## CuBO2 in I-42d
DFT (r2SCAN) results
electron effective mass m*: 0.54 m0

## PdH$_6$C$_4$O$_4$ in P2$_1$/m
r2SCAN+rVV10 results
electron effective mass m*: 11.00 m0

## NaCr$_2$CmO$_8$ in I$\bar{4}$m2
DFT (r2SCAN) results
electron effective mass m*: 1.30 m0

## sibirskite (CaBO$_2$(OH))
DFT (r2SCAN) results
electron effective mass m*: 0.53 m0

## C$_2$Cl$_4$N$_3$P in Cmcm
rVV10 results
remark: doubtful
electron effective mass m*: 3.62 m0

## rock-salt CsH in Fm$\bar{3}$m
r2SCAN+rVV10 results
electron effective mass m*: 0.47 m0

## Hg$_2$CdF$_6$ in P4$_2$/mnm
DFT (r2SCAN) results
electron effective mass m*: 0.41 m0

## Cs$_3$TeO$_4$Cl in P$\bar{4}$3m
DFT (r2SCAN) results
electron effective mass m*: 0.69 m0

## Tl$_2$FeCrF$_6$ in I4/mmm
r2SCAN+U results
electron effective mass m*: 0.48 m0

## Ba$_3$P$_2$O$_2$Se$_6$ in P$\bar{3}$m1
DFT-PBEsol results
electron effective mass m*: 0.35 m0

## HfSe$_2$IBr in C2
r2SCAN+D3(BJ)-ATM results
electron effective mass m*: 0.72 m0

## Ag2LaYSe4 in P2/m
DFT-PBEsol results
remark: doubtful
electron effective mass m*: 0.84 m0

## beta-CsPbBr$_3$, -1% uniaxial strain along [001]
hybrid DFT (HSE06) results
electron effective mass m*: 0.23 m0

## LaPrBr$_5$ in P2$_1$/m
r2SCAN+rVV10 results
electron effective mass m*: 2.30 m0

## Ba2PmInS5 in Cmc21
r2SCAN+rVV10 results
electron effective mass m*: 0.34 m0

## BaAuF$_5$ in P$\bar{1}$
DFT-PBEsol results
remark: doubtful
electron effective mass m*: 2.12 m0